Calculated properties

We ran r2SCAN+SOC on C22H18N4O2 (space group P-1) and found that its energy separation of the spin-split valence bands is 0.00 meV, its valence-band spin-splitting constant is 0.00 eV Å, its conduction-electron spin splitting is 0.00 meV and its spin-splitting strength α in the conduction band is 0.00 eV Å. When BaS(100) [Fm-3m] on top of SiO<sub>2</sub>(10-11) [P3<sub>2</sub>21], lattice match 2 is calculated with r2SCAN+rVV10 with HSE06 band edges, the valence band offset (BaS relative to SiO<sub>2</sub>) is 2.74 eV and the conduction band offset (BaS relative to SiO<sub>2</sub>) is -2.05 eV. We ran PET-OMat-S (machine-learned potential) on the (100) surface of Lu2Cu2In (space group P4/mbm) (3.6 Å film) and found that its surface energy is 1.2 J m⁻². When a 2D sheet of Se<sub>4</sub>TeZr (space group P2/m) (2 layers) is calculated with SevenNet-0+D3(BJ) (machine-learned potential), the cleavage energy is 0.3 J m⁻². When FeB-type titanium monoboride is calculated with r2SCAN meta-GGA, the Fermi-level density of states is 0.45 per eV per atom. We ran r2SCAN meta-GGA on a neutral Te vacancy in NaBiTe2 (space group R-3m) and found that its net magnetic moment of the vacancy supercell relative to the pristine supercell is 0.00 μB. When LaMg<sub>2</sub>Zn (space group Cmcm) is calculated with r2SCAN meta-GGA, the real part of the relative permittivity at 633 nm is -13 and the imaginary permittivity ε″ at 633 nm is 25. We ran HSE06+D3(BJ) on NbS<sub>2</sub>Se<sub>2</sub>W (space group P3m1) and found that its density of electronic states g(E) within roughly 0.2 eV on either side of the Fermi level is 0.358 states/eV per atom. We ran r2SCAN meta-GGA on LaNiAl4Ge2 (space group R-3m) (+2% biaxial strain in the (0001) plane) and found that its lowest zone-centre optic mode frequency (negative when imaginary) is 77.17 cm^-1. When Co<sub>2</sub>PtY<sub>6</sub> (space group Immm) is calculated with r2SCAN meta-GGA, the nearest-neighbour Co–Co distance is 2.12 angstrom, the shortest Y–Co bond length is 2.73 angstrom and the shortest Y–Pt bond length is 2.96 angstrom. When C<sub>13</sub>H<sub>14</sub>N<sub>2</sub>O<sub>3</sub>S (space group P-1) is calculated with r2SCAN+rVV10, the valence-band separation E<sub>v1</sub> − E<sub>v2</sub> is 0.07 eV. We ran r2SCAN+rVV10 on C<sub>18</sub>H<sub>24</sub>K<sub>2</sub>O<sub>8</sub>S<sub>2</sub> (space group P-1) and found that its stiffness matrix element C<sub>24</sub> is 5.4 GPa, its stiffness matrix element C<sub>25</sub> is 0.8 GPa, its stiffness matrix element C<sub>26</sub> is 0.6 GPa, its stiffness matrix element C<sub>34</sub> is 14.1 GPa, its stiffness matrix element C<sub>35</sub> is -0.9 GPa and its stiffness matrix element C<sub>36</sub> is 0.2 GPa. When C<sub>2</sub>SbZr<sub>3</sub> (space group P6<sub>3</sub>/mmc) is calculated with r2SCAN meta-GGA, the compression modulus is 162 GPa. When In5NAsP2Sb (space group Pm) is calculated with GGA-PBEsol, the volumetric mass density is 5.525 g/cc, the ⟨d<sub>NN</sub>⟩ is 2.470 angstrom, the unit-cell edge length a is 7.169 angstrom, the b is 4.123 angstrom, the c is 17.39 angstrom and the lattice parameter β (conventional cell) is 97.96 deg. We ran r2SCAN meta-GGA on ordered Sc<sub>0.25</sub>Ga<sub>0.75</sub>N (space group Cm) and found that its maximum thickness-shear-mode (TSM) coupling coefficient k² is 5.2 %, its maximum e<sub>31</sub>,f is 0.92 C/m² and its largest piezoelectric energy harvesting (PEH) figure of merit is 7.8 GPa. We ran r2SCAN+SOC on In replacing Ag (In<sub>Ag</sub>) (site 3 of 3) in Ag<sub>2</sub>Cu (space group C2/m) (1 in 24) and found that its density of electronic states g(E) within roughly 0.4 eV on either side of the Fermi level is 0.269 states/eV per atom. When Rb2Ag2PaSe4 (space group C2/m) is calculated with HSE06 hybrid DFT, the calculated E<sub>g</sub> (direct) is 2.00 eV. We ran HISS on CaIn<sub>2</sub>O<sub>6</sub>Sn (space group R3) (at 6 GPa) and found that its lowest zone-centre optic mode frequency (negative when imaginary) is 146.9 cm^-1. We ran MVS on CaNb<sub>3</sub>O<sub>8</sub> (space group Cm) and found that its density of electronic states g(E) within roughly 0.4 eV on either side of the Fermi level is 0.257 states/eV per atom. When Ag<sub>3</sub>Se<sub>4</sub>Ta (space group P-43m) is calculated with r2SCAN+rVV10, the B/G is 2.49, the longitudinal wave velocity is 2.49 km/s, the transverse elastic wave velocity v<sub>t</sub> is 1.27 km/s, the mean acoustic wave velocity is 1.43 km/s, the T<sub>D</sub> is 138 K and the glass limit of κ<sub>lat</sub> is 0.30 W/m-K. When B<sub>2</sub>BaMnO<sub>5</sub> (space group P2<sub>1</sub>/c) is calculated with r2SCAN+U, the electron occupation of the 5p subshell per barium atom is 5.9, the band center ε_5p − E<sub>VBM</sub> of occupied Ba states is -11.70 eV, the electron occupation of the 3d subshell per manganese atom is 5.2, the band center ε_3d − E<sub>VBM</sub> of occupied Mn states is -2.57 eV, the electron occupation of the 2p subshell per boron atom is 1.1 and the band center ε_2p − E<sub>VBM</sub> of occupied B states is -5.89 eV. When Ti<sub>2</sub>C(100) [Fd-3m] on top of RuO<sub>2</sub>(110) [P4<sub>2</sub>/mnm] is calculated with r2SCAN+rVV10, the interface separation energy is 6.51 J m⁻², the minimum atom–atom distance between film and substrate is 1.95 angstrom and the contact potential V<sub>c</sub> is -1.73 eV. When BiMn<sub>2</sub>O<sub>6</sub>Y (space group R3) (on the lattice of Mg2YBiO6) is calculated with HSE06 hybrid DFT, the calculated E<sub>gap</sub> is 0.5 eV. We ran r2SCAN+U on CaCuO<sub>5</sub>Te (space group C2/c) and found that its shortest Te–O bond length is 1.90 angstrom, its shortest Cu–O bond length is 1.92 angstrom and its shortest Ca–O bond length is 2.37 angstrom. We ran HSE06 hybrid DFT on C<sub>28</sub>H<sub>18</sub>N<sub>4</sub>O<sub>8</sub>Zn<sub>2</sub> (space group P-1) and found that its calculated E<sub>gap</sub> is 4.0 eV. We ran r2SCAN+rVV10 on NaLiGaI3 (space group P21/m) and found that its energy above the convex hull is 105 meV atom⁻¹, its cohesive energy per atom is 2.67 eV atom⁻¹, its volumetric mass density is 3.78 g/cc and its formation enthalpy with spin-orbit coupling is -0.966 eV atom⁻¹. When CInTiV (space group P-3m1) is calculated with r2SCAN meta-GGA, the abs(C<sub>Q</sub>) for V is 0.961 MHz, the highest-frequency V NQR line is 0.206 MHz, the principal component of the electric field gradient at the indium site is -21.8 ×10²¹ V/m², the electric field gradient asymmetry η at the indium nucleus is 0.00, the abs(C<sub>Q</sub>) for In is 408 MHz and the highest-frequency In NQR line is 67.9 MHz. We ran r2SCAN meta-GGA on Al2SiSe (space group I-42d) and found that its lowest zone-centre optic mode frequency (negative when imaginary) is 102.7 cm^-1, its orientation-averaged phonon thermal conductivity at 300 K is 18.11 W/m-K, its phonon thermal conductivity κ<sub>ph</sub> in the plane normal to c at 300 K is 18.19 W/m-K, its κ<sub>L</sub>,c(300 K) is 17.95 W/m-K and its direction-averaged lattice contribution to the thermal conductivity at 300 K with every element isotopically pure is 18.96 W/m-K. When CrMnO<sub>4</sub>V (space group Imma) is calculated with r2SCAN+U, the abs(C<sub>Q</sub>) for Cr is 5.00 MHz, the highest-frequency Cr NQR line is 2.58 MHz, the principal component of the electric field gradient at the vanadium site is 7.35 ×10²¹ V/m², the electric field gradient asymmetry η at the vanadium nucleus is 0.99, the abs(C<sub>Q</sub>) for V is 9.24 MHz and the highest-frequency V NQR line is 1.77 MHz. When GeI<sub>2</sub>Tm<sub>2</sub> (space group R-3m) is calculated with r2SCAN+rVV10, the cell volume per atom is 31 Å³ per atom. When Ca<sub>8</sub>Y (space group I4/mmm) is calculated with r2SCAN meta-GGA, the compression modulus is 20 GPa. When K3MnCrO8 (space group R3m) is calculated with r2SCAN meta-GGA, the B/G is 1.94, the longitudinal wave velocity is 4.25 km/s, the transverse elastic wave velocity v<sub>t</sub> is 2.35 km/s, the mean acoustic wave velocity is 2.62 km/s, the T<sub>D</sub> is 312 K and the glass limit of κ<sub>lat</sub> is 0.80 W/m-K.